Formula, Symmetry, Functional, Result
Sr2Ni3PdGe4, P-4m2, r2SCAN meta-GGA, interband ε2 (0.5 eV) 71; interband ε2 (0.75 eV) 58; interband ε2 (1 eV) 34; interband ε2 (1.25 eV) 26; interband ε2 (1.5 eV) 15; interband ε2 (2 eV) 9.4
Sc1 Sn2 Y1 Zn2, P63/mmc, r2SCAN meta-GGA, interband ε2 (0.5 eV) 12; interband ε2 (0.75 eV) 21; interband ε2 (1 eV) 25; interband ε2 (1.25 eV) 25; interband ε2 (1.5 eV) 38; interband ε2 (2 eV) 23
Fe1 Sb2 Ti6, P-62m, r2SCAN meta-GGA, interband ε2 (0.5 eV) 51; interband ε2 (0.75 eV) 42; interband ε2 (1 eV) 34; interband ε2 (1.25 eV) 30; interband ε2 (1.5 eV) 27; interband ε2 (2 eV) 20
Ca1 Pt1 Zn2, Cmcm, r2SCAN meta-GGA, interband ε2 (3 eV) 8.9; interband ε2 (5 eV) 3.6
Sc5Rh4Pd, P4/mmm, r2SCAN meta-GGA, interband ε2 (3 eV) 6.4; interband ε2 (5 eV) 13
Ce1 Si1, Pnma, r2SCAN meta-GGA, interband ε2 (0.5 eV) 42; interband ε2 (0.75 eV) 33; interband ε2 (1 eV) 25; interband ε2 (1.25 eV) 21; interband ε2 (1.5 eV) 17; interband ε2 (2 eV) 15
Ag1 Hf4 Ir1, P4/mmm, r2SCAN meta-GGA, interband ε2 (0.5 eV) 45; interband ε2 (0.75 eV) 50; interband ε2 (1 eV) 38; interband ε2 (1.25 eV) 28; interband ε2 (1.5 eV) 26; interband ε2 (2 eV) 20
Ba2 Ga1 P1 Pt6, R-3m, r2SCAN meta-GGA, interband ε2 (0.5 eV) 66; interband ε2 (0.75 eV) 42; interband ε2 (1 eV) 22; interband ε2 (1.25 eV) 20; interband ε2 (1.5 eV) 14; interband ε2 (2 eV) 18